compound	space group	method	electron-phonon interaction constant λel-ph	percentage of the electron-phonon coupling constant λ from the three lowest branches [%]	superconducting Tc [K]	anisotropic Tc [K]	electronic specific heat coefficient γ including electron-phonon enhancement [mJ/(K² mol of formula units)]	density of states at the Fermi level for both spins [per eV per atom]
Ni3Ti-type ZrPd3	-	r2SCAN meta-GGA	0.12	11	0.00	0.00	2.1	0.20
Zr4C3	C2/m	r2SCAN meta-GGA	0.32	17	0.00	0.11	6.8	0.31
rhombohedral Al1 Ba2 Mg16	No. 160	r2SCAN meta-GGA	0.29	10	0.00	0.00	25	0.43
tetragonal Al1 Cu1 Ni2	No. 123	r2SCAN meta-GGA	0.11	46	0.00	0.00	2.2	0.21